{"compound": "ZnCl2", "space_group": "I-42d", "method": "r2SCAN meta-GGA", "powder d [pm/V]": 1.47, "largest d with pump and harmonic polarised alike [pm/V]": 2.01, "Miller ratio [pm/V]": 0.184}
{"compound": "Ga2GeS", "space_group": "I-42d", "method": "r2SCAN meta-GGA", "powder d [pm/V]": 88.4, "largest d with pump and harmonic polarised alike [pm/V]": 121, "Miller ratio [pm/V]": 0.086}